Formula & Space group & Theory & Result \\
\hline
T2 phase W₅SiB₂ & - & DFT (r2SCAN) & cell volume (Z = 4) 403.2 Å³; volume per atom 12.60 Å³ \\
SnCaTe₂ & P4/mmm & SG4 & unit-cell volume 124.6 Å³; number of atoms in the cell 4 \\
AlAsSe₃ & Cmc2₁ & r2SCAN+rVV10 & conventional cell volume 492.4 Å³; number of formula units Z 4 \\
HfPSe & Immm & DFT (r2SCAN) & volume of the unit cell 226.7 Å³; number of formula units Z 4 \\